Within r2SCAN+rVV10 shifted to the HSE06 gap, LiInCl2 in No. 46 is found to have a refractive index n (λ → ∞) of 2.06, a high-frequency dielectric constant of 4.26, an index of refraction at 589 nm of 2.23, a birefringence in the long-wavelength limit of 0.232, a Δn(589 nm) of 0.434 and an Abbe number (ν_d) of 6.2.

Within r2SCAN meta-GGA, IrAg7 in Fm-3m (at 3 GPa) is found to have a lattice parameter a of 8.066 Å, a theoretical density of 11.99 g/cm^3, an average nearest-neighbour interatomic distance of 2.852 Å, a minimum distance from Ir to its nearest neighbors of 2.852 Å, a longest Ir–X distance (X = first-shell neighbor) of 2.852 Å and a volume change of -2.219 %.

Within PBEsol+DMFT, Fe3Ge in No. 225 is found to have a largest lasting magnetic moment of any d shell in the paramagnetic regime of 2.402 μB and a largest instantaneous d-shell magnetic moment of 2.645 μB.

Within r2SCAN+rVV10, CsPdTe in C2/m is found to have an electron occupation of the 5p subshell per cesium atom of 6.0, a band center ε_5p − E_F of occupied Cs states of -9.23 eV, an electron occupation of the 4d subshell per palladium atom of 9.4, a band center ε_4d − E_F of occupied Pd states of -2.52 eV, an electron occupation of the 5s subshell per tellurium atom of 1.8 and a band center ε_5s − E_F of occupied Te states of -11.38 eV.